MgV2O6 (space group C2/m); PBEsol; static dielectric constant κ 11.5
TiIrO4, (100)-oriented film, about 10 Å thick ({110} on the underlying tetragonal axes); PBE; theoretical bandgap 0.00 eV
ordered Hf0.5Ti0.5N (space group R-3m, No. 166); r2SCAN; volume per atom 10.6 A^3/atom
Cs2RbAu3As2 (space group R-3m, No. 166); r2SCAN; net magnetic moment μ 0.00 μB/atom